DFT results

compound	symmetry	functional	remark	magnetic moment [μB per formula unit]
tetragonal Ba₃Ni₂O₆	#139	LDA	other calculations of this phase find no net moment	0.95
monoclinic KCr₅S₈	#12	PBE	-	3.00
tetragonal CsNa₂TcO₄	#121	r2SCAN	-	0.00
monoclinic Na₃BaLaO₄	#6	r2SCAN	-	0.00
tetragonal La₂PdGa₇	#99	r2SCAN	-	0.00
cubic Zr₂FeIr	#225	r2SCAN	-	1.10
Tl2MoS4	I-42m	r2SCAN+rVV10	-	0.00
tetragonal BaAu₂I₄	#88	r2SCAN+rVV10	-	0.00
PICl4	Pbcm	HSE06+D3	-	0.00
hexagonal TiZnSn	#194	r2SCAN	another spin order may be lower	1.04
rhombohedral Sr₂FePdO₆	#148	r2SCAN+U	-	1.0
triclinic Cu₁₃Ge₂	#2	r2SCAN	-	0.00
CdI2-type GeTe₂	-	r2SCAN+rVV10	-	0.00
tetragonal AgInAt₂	#140	HSE06	-	0.00
tetragonal CdIn₂SnP₄	#82	r2SCAN+rVV10	-	0.00
Na₂NiAlF₇ weberite	-	r2SCAN+U	-	0.00
tetragonal Sc₄TiNi₅	#123	r2SCAN	-	0.00
Gd2Mo4O15	P-1	r2SCAN	the magnetic order is undecided	0.00
Mg3C4H4I6	P-3	r2SCAN	-	0.00
Rb3Mo7S14F3	P-1	r2SCAN	-	0.00
trigonal TlCa₃InTe₄	#156	r2SCAN	-	0.00
trigonal Fe₂In	#164	r2SCAN	another spin order may be lower	5.16
trippkeite CuAs₂O₄	-	PBEsol	in its own antiferromagnetic order	0.00
Ag2HgSnSe4	Pmn21	PBE	-	0.00